1. SrNi6Al12 (#166): DFT (r2SCAN) N_4d(EF) of Sr in states/(eV·Sr atom) 0.23, N_3d(EF) of Ni in states/(eV·Ni atom) 0.29, N_3p(EF) of Al in states/(eV·Al atom) 0.20
2. ordered Mg0.2Cd0.8Te (#156), point defect In(Cd): r2SCAN+rVV10, against HSE06's band edges donor level below the CBM 0.18 eV, acceptor ionization energy 1.58 eV, ionisation energy of the defect's deepest level with respect to the closer band edge 0.18 eV
3. amorphous Hf40Y28Ta27La5 oxide: r2SCAN+rVV10 (remark: a learned potential made the glass) amorphous limit of thermal conductivity (Cahill–Pohl) at room temperature 0.88 W/m·K, Cahill–Pohl κ_min(T → ∞) 0.97 W/m·K, longitudinal wave velocity 4.74 km/s, transverse sound velocity vt 2.45 km/s
4. Hf2Sn3S4Se6 (#156): r2SCAN+D3(BJ) wavenumber of the lowest-lying optical phonon at the Brillouin zone centre (negative if imaginary) 11.99 cm⁻¹
5. CoIn2SnO6 (#146), at 300 K: r2SCAN+U median mean free path of heat-carrying phonons 89 nm, median vg of heat-carrying phonons 3.0 km/s, κ-weighted median phonon relaxation time 21 ps
6. Y11Ir4In9 (#65): DFT (r2SCAN) shortest Y–Ir bond length 2.77 Å, shortest Ir–In bond length 2.98 Å, shortest Y–In bond length 3.17 Å
7. bixbyite In2O3, C(O)-Mo(In) pair: DFT (r2SCAN) (remark: a level of C_O–Mo_In may be missing) lowest obtained energy ΔE_min at 3.83 Å defect spacing and charge +1, measured from the closest-pair configuration 1.84 eV, lowest obtained energy ΔE_min at 4.03 Å defect spacing and charge +1, measured from the closest-pair configuration 2.14 eV, lowest obtained energy ΔE_min at 4.28 Å defect spacing and charge +1, measured from the closest-pair configuration 2.30 eV, lowest obtained energy ΔE_min at 4.3 Å defect spacing and charge +1, measured from the closest-pair configuration 2.52 eV, lowest obtained energy ΔE_min at 4.31 Å defect spacing and charge +1, measured from the closest-pair configuration 1.91 eV, lowest obtained energy ΔE_min at 4.34 Å defect spacing and charge +1, measured from the closest-pair configuration 1.90 eV
8. TiCoAs(2 1 0) slab (#62), As termination above Ti: DFT (r2SCAN) surface energy per unit area 1.68 J/m^2